Within r2SCAN meta-GGA, Tl2VSCl5 (I4mm, #107) is found to have a volume of the unit cell (18 atoms) of 457.8 Å³ and a volume per atom of 25.43 Å³.
Mn2CuCd (F-43m, #216) was studied in r2SCAN meta-GGA, where its volume of the conventional unit cell (Z = 4) equals 246.0 Å³ and its volume per atom equals 15.37 Å³.
Within SevenNet-l3i5 (machine-learned potential), Ag5SbO4S (P4/nmm, #129) is found to have a cell volume (22 atoms) of 395.2 Å³.
Ti6In2N (P-3m1, #164) was studied in vdW-DF2, where its volume of the conventional unit cell equals 155.4 Å³ and its number of atoms in the cell equals 9.
CsLaSe2 (R-3m) was studied in r2SCAN meta-GGA, where its volume of the unit cell (hexagonal axes) equals 437.7 Å³, its number of formula units Z equals 3 and its volume per atom equals 36.48 Å³.
Within DFT (PBEsol), Li3SbSe3S (Cm, #8) is found to have a unit cell volume (16 atoms) of 380.9 Å³ and a volume per atom of 23.80 Å³.
Within r2SCAN meta-GGA, LaBe2Si2 (I4/mmm) is found to have a cell volume V (Z = 2) of 161.0 Å³.
Within HSE06 hybrid DFT, CsCl-type rubidium iodide is found to have a cell volume (Z = 1) of 89.04 Å³.
Ti5Cu (Cmmm, #65) was studied in DFT (PBEsol), where its cell volume V equals 187.8 Å³, its number of atoms in the cell equals 12 and its volume per atom equals 15.65 Å³.
Within MACE-MPA-0 (machine-learned potential), InB3AsBi3 (Amm2) is found to have a volume of the unit cell (16 atoms) of 364.2 Å³.
Na2HgGeO4 (Pmm2, #25) was studied in DFT (PBE), where its unit cell volume equals 101.3 Å³ and its number of formula units Z equals 1.
Ca2HFCl2 (P-4m2, #115) was studied in HSE06+D3(BJ), where its unit cell volume (Z = 1) equals 97.73 Å³.
TiV5S6 (P-31m) was studied in vdW-DF2, where its cell volume V equals 179.8 Å³ and its number of atoms in the cell equals 12.
InAlPBi (Cm, #8) was studied in PET-OMat-S+D3(BJ) (machine-learned potential), where its unit cell volume equals 229.3 Å³ and its number of formula units Z equals 2.
Within rev-vdW-DF2, SbSe2 (C2/m) is found to have a cell volume V (Z = 8) of 652.1 Å³.
Within PET-OMat-S (machine-learned potential), Sc4CSeS2 (P-1, #2) is found to have a unit cell volume (Z = 2) of 276.1 Å³.